First-principles data

AlVO4 (space group Cmcm), carriers: holes
functional: PBEsol, with the gap widened to HSE06's
high-frequency dielectric constant with the band gap corrected to the HSE06 value: 3.6
static dielectric constant with the band gap corrected to the HSE06 value: 8.7

BeTe (space group P63mc)
functional: PBEsol, with the gap widened to HSE06's
high-frequency dielectric constant with the band gap corrected to the HSE06 value: 6.8
static dielectric constant with the band gap corrected to the HSE06 value: 8.0